r²SCAN run on Zr10CoSb5 [I422] finished: NN Co–Sb separation = 2.78 angstrom, closest Zr–Zr contact distance = 2.78 angstrom, NN Zr–Co separation = 2.87 angstrom, NN Zr–Sb separation = 2.92 angstrom
r2SCAN+rVV10 run on Ba2SiAs2 [P21/c] finished: closest Si–Si contact distance = 2.27 angstrom, NN Si–As separation = 2.31 angstrom, NN Ba–As separation = 3.27 angstrom
r²SCAN run on CoNi4Ir2 [C2/m] finished: closest Ni–Ni contact distance = 2.46 angstrom, NN Ni–Ir separation = 2.49 angstrom, NN Co–Ni separation = 2.55 angstrom
r2SCAN+rVV10 run on C10H12O4 [P21] finished: NN C–H separation = 1.09 angstrom, NN C–O separation = 1.20 angstrom, closest C–C contact distance = 1.50 angstrom
r²SCAN run on HfTa5 [Cmmm] finished: closest Ta–Ta contact distance = 2.82 angstrom, NN Hf–Ta separation = 2.93 angstrom
r²SCAN run on ScNiPt2 [P4/mmm] finished: NN Ni–Pt separation = 2.74 angstrom, NN Sc–Pt separation = 2.74 angstrom
r²SCAN run on CsRb2PuF6 [P21/c] finished: NN Pu–F separation = 2.27 angstrom, NN Rb–F separation = 2.77 angstrom, NN Cs–F separation = 2.86 angstrom
r2SCAN+U run on Ba2PbPuO6 [Fm-3m] finished: NN Pb–O separation = 2.16 angstrom, NN Pu–O separation = 2.19 angstrom, NN Ba–O separation = 3.08 angstrom
r²SCAN run on TaW2 [I4/mmm] finished: closest W–W contact distance = 2.73 angstrom, NN Ta–W separation = 2.80 angstrom
r2SCAN+rVV10 run on Rb2SrSnBr6 [P21/c] finished: NN Sn–Br separation = 2.95 angstrom, NN Sr–Br separation = 3.00 angstrom, NN Rb–Br separation = 3.39 angstrom
r²SCAN run on Ba2Au7In [P-4m2] finished: closest Au–Au contact distance = 2.69 angstrom, NN Au–In separation = 2.81 angstrom, NN Ba–Au separation = 3.43 angstrom
r²SCAN run on Hf3GeAs2 [Immm] finished: NN Hf–Ge separation = 2.68 angstrom, NN Hf–As separation = 2.70 angstrom